Simulation summary

When La2Ni2Br in P-6m2 is calculated with DFT (r2SCAN), the unit cell volume (Z = 1) is 122.7 Å³ and the volume per atom is 24.53 Å³.

When Tl₈NpSe₆ in #148 is calculated with r2SCAN+rVV10, the unit cell volume (hexagonal axes, 45 atoms) is 1416 Å³.

When CoIn3Ni4 in P4/mmm is calculated with PET-OMat-S (machine-learned potential), the unit cell volume is 115.3 Å³ and the number of atoms in the cell is 8.

When InGaAl₃Sb₅ in #160 is calculated with DFT (r2SCAN), the volume of the unit cell (hexagonal axes) is 914.9 Å³ and the number of formula units Z is 3.

We ran r2SCAN+rVV10 on copper silver selenide in #8 and found that its cell volume V is 241.2 Å³, its number of formula units Z is 4 and its volume per atom is 20.10 Å³.

We ran r2SCAN+rVV10 on LiGdHfO4 in Pnma and found that its unit cell volume is 359.5 Å³ and its number of formula units Z is 4.

When Ba6Ti4Nb4O19 in Cm is calculated with DFT (r2SCAN), the cell volume (66 atoms) is 907.5 Å³.

We ran PET-OMat-S (machine-learned potential) on lead iron tantalate in #123 (remark: not the ground state) and found that its unit cell volume is 132.1 Å³ and its number of atoms in the cell is 10.